Calculated properties

## AgPd2F5 [C2/m]
r2SCAN results
remark: elastically unstable
stiffness coefficient c46: 12.3 GPa

## HfZrTi2S8 [P3m1], -3% uniaxial strain along [11-20], other dimensions held
MACE-MPA-0+D3(BJ) (machine-learned potential) results
lowest optical phonon frequency at Γ (imaginary shown as negative): 15.07 cm⁻¹